{"compound": "tetragonal Cu6TaTe8V", "space_group": "P-4m2, tetragonal", "method": "r²SCAN+rVV10", "cell volume [Å³]": 405.1, "number of atoms in the cell": 16}
{"compound": "tetragonal Cd2CuGaS4", "space_group": "I-4, tetragonal", "method": "PBEsol", "remark": "doubtful: two programs disagree under PBEsol", "unit cell volume (Z = 2) [Å³]": 339.8}
{"compound": "hexagonal C2GaTi4", "space_group": "P6_3/mmc, hexagonal", "method": "r²SCAN+rVV10", "cell volume [Å³]": 186.6, "number of atoms in the cell": 14}
{"compound": "Pt8Te7Se", "space_group": "R3m", "method": "rev-vdW-DF2", "unit cell volume (hexagonal axes) [Å³]": 1094, "number of formula units Z": 3}
{"compound": "orthorhombic La3Sb4Y", "space_group": "Cmmm, orthorhombic", "method": "r2SCAN", "cell volume V (16 atoms) [Å³]": 543.6}
{"compound": "VWO5", "space_group": "I4mm", "method": "SevenNet-l3i5 (machine-learned potential)", "conventional cell volume [Å³]": 246.4, "number of formula units Z": 2}
{"compound": "rhombohedral S5SeTeZn7", "space_group": "R3m, rhombohedral", "method": "PET-OMat-S (machine-learned potential)", "volume of the conventional unit cell (hexagonal axes) [Å³]": 920.7, "number of formula units Z": 3, "volume per atom [Å³]": 21.92}
{"compound": "tetragonal O5Rb4W", "space_group": "I4, tetragonal", "method": "HSE06", "unit cell volume (Z = 2) [Å³]": 414.5}
{"compound": "monoclinic AgZr4", "space_group": "C2/m, monoclinic", "method": "r2SCAN", "unit cell volume [Å³]": 220.0, "number of atoms in the cell": 10}
{"compound": "orthorhombic AlBaCu", "space_group": "Pnma, orthorhombic", "method": "r2SCAN", "cell volume [Å³]": 292.0, "number of atoms in the cell": 12}
{"compound": "Sr4Re6O19", "space_group": "P-3m1", "method": "r2SCAN", "volume of the unit cell (58 atoms) [Å³]": 831.1}
{"compound": "orthorhombic HfSn2V2Zr", "space_group": "Cmcm, orthorhombic", "method": "PBEsol", "cell volume [Å³]": 453.2, "number of formula units Z": 4}
{"compound": "cubic HfRu2Si", "space_group": "Fm-3m, cubic", "method": "r2SCAN", "volume of the unit cell (16 atoms) [Å³]": 232.2}
{"compound": "tetragonal Ga6N8SiZn", "space_group": "P-42m, tetragonal", "method": "GFN1-xTB (tight binding)", "conventional cell volume (16 atoms) [Å³]": 204.0, "volume per atom [Å³]": 12.75}
{"compound": "orthorhombic TaW", "space_group": "Cmmm, orthorhombic", "method": "EAM (force field)", "unit cell volume (4 atoms) [Å³]": 67.06, "volume per atom [Å³]": 16.77}
{"compound": "HfNbB4", "space_group": "P6/mmm", "method": "r2SCAN", "unit cell volume (6 atoms) [Å³]": 57.24}
{"compound": "Ba4FeNbO8", "space_group": "P21/c", "method": "r²SCAN+U", "cell volume V [Å³]": 944.7, "number of atoms in the cell": 56, "volume per atom [Å³]": 16.87}
{"compound": "tetragonal LuMn4Y", "space_group": "I-4m2, tetragonal", "method": "PBEsol", "unit cell volume (12 atoms) [Å³]": 184.7, "volume per atom [Å³]": 15.39}
{"compound": "tetragonal GePt2", "space_group": "I4/mmm, tetragonal", "method": "LAK", "volume of the conventional unit cell [Å³]": 103.5, "number of formula units Z": 2}
{"compound": "monoclinic Ge3Se2SnTe2", "space_group": "C2/m, monoclinic", "method": "r2SCAN", "unit cell volume [Å³]": 413.9, "number of formula units Z": 2}
{"compound": "half-Heusler MnCoSb", "space_group": "F-43m", "method": "r2SCAN", "unit cell volume [Å³]": 199.7, "number of atoms in the cell": 12, "volume per atom [Å³]": 16.64}
{"compound": "L12 Al3Tm", "method": "PET-OMat-S (machine-learned potential)", "cell volume (Z = 1) [Å³]": 75.49}
{"compound": "monoclinic Ag3CoNi2Sn6", "space_group": "Pm, monoclinic", "method": "PBEsol", "conventional cell volume [Å³]": 227.8, "number of atoms in the cell": 12}
{"compound": "orthorhombic AgCa", "space_group": "Cmcm, orthorhombic", "method": "PET-OMAD-S (machine-learned potential)", "cell volume V (8 atoms) [Å³]": 205.7}